DFT-r2SCAN run on KNaCdO2 [C2/c] finished: hole effective mass in the heaviest direction = 4.52 m0, energy separation between the highest and second-highest valence bands at the VBM k-point = 0.22 eV, minimum CB to CB+1 separation ΔE_min around the CBM = 3.36 eV, smallest energy separation to the next band among states near the valence band maximum = 0.14 eV, magnitude of the exchange splitting of the conduction band edge = 0.00 eV, absolute VBM offset between spin channels = 0.00 eV
G₀W₀@r²SCAN run on RbSbF6 [R-3] finished: calculated direct–fundamental quasiparticle gap difference (G₀W₀, electron–hole interaction neglected) = 0.03 eV
DFT-r2SCAN run on AcTh3N5 [R3m] finished: density = 10.00 g/cc, decomposition energy ΔEd (compound minus competing phases) = 79 meV/atom, crystal binding energy relative to isolated atoms = 6.66 eV atom⁻¹
DFT-r2SCAN run on Y4N3 [Pm-3m] finished: average volume per atom = 17 Å^3/atom
DFT-r2SCAN run on Tm3Cu4Si4 [Immm], NM calculation finished: ΔHf = -0.7 eV atom⁻¹
VASP (PBE) run on homoepitaxial Cu(100) film grown at 0.02 ML/s, 365 K and +2% strain finished: diffusion barrier on the terrace = 0.575 eV, step-down diffusion barrier = 0.671 eV, log₁₀ of the island density N in cm⁻² = 12.23, relative exposed seed area (1 ML deposited) = 19.0 %, fraction of atoms intermixed into the seed by exchange = 0.0 %
DFT-r2SCAN run on CuRhO2 [P63/mmc], temperature: 300 finished: Γ_4ph/Γ_total of heat-carrying phonons at 300 K (r2SCAN, BTE) = 13 %, cutoff MFP giving half of the total lattice thermal conductivity at 300 K by the BTE with the r2SCAN meta-GGA = 141.5 nm
DFT-r2SCAN run on Hf2TiCN2 [P-3m1] finished: basal-plane resistivity scaling figure of merit (ρ0λ) = 9.071 10⁻¹⁶ Ω m², ρλ product along [001] = 11.74 10⁻¹⁶ Ω m², VRH Poisson's ratio = 0.213, longitudinal sound speed in the polycrystalline material = 6.873 km s⁻¹, shear sound speed (polycrystalline) = 4.149 km s⁻¹, Debye temperature from elastic constants = 609.9 K
vdW-DF-cx run on InScO3 [P3m1], (11-20) in-plane biaxial strain of +2.4% (remark: doubtful) finished: orientationally averaged effective hole mass (harmonic average) = 1.223 m0
DFT-PBEsol run on Ti2Ta5Ga3C4 [P63/mmc] finished: magnetic moment = 0.0 μB/atom
r²SCAN, for the best-conducting or the mean polarisation run on ScPtSn [Pnma] finished: lowest plasmon energy (best-conducting or mean polarization) = 14.83 eV
PBEsol+DMFT at 600 K, paramagnetic run on Ca2FeO4 [P21/c], double counting: following, kelvin: 600 finished: paramagnetic DFT+DMFT gap = 0.0 eV, maximum persistent local moment μ_loc (one Cartesian component, paramagnetic DMFT) = 3.7 μB, largest equal-time local moment ⟨m_z²⟩^(1/2) from dynamical mean-field theory (DMFT) = 3.88 μB
DFT-PBEsol run on infinite-layer CaCuO2 finished: lattice constant a = 3.817 angstrom, lattice parameter c = 3.150 angstrom, density = 4.908 g/cc, ⟨dNN⟩ = 2.050 angstrom, shortest bond length from Ca to its first coordination sphere = 2.474 angstrom, longest Ca bond length in the first coordination shell = 2.474 angstrom [lab value: a = 3.85, c = 3.16 Å (tetragonal)]
DFT-r2SCAN run on Ga2Al4O9 [P-3c1] finished: ΔHf = -2.9 eV atom⁻¹
DFT-PBE run on Nb3B2 [P4/mbm], substitutional W impurity at the Nb site (6-fold site), 1 out of 18 finished: mean density of states in a window of roughly ±0.4 eV centred on EF = 0.304 states/eV per atom
DFT-PBE run on LaGdSc2O6 [Pmn21] finished: average volume per atom = 13 Å^3/atom